DFT-PBEsol run on ordered Ga₀.₂₅Al₀.₇₅P₀.₅As₀.₅ in Cmm2, No. 35 finished: energy relative to the Amm2 order = 0.389 meV/atom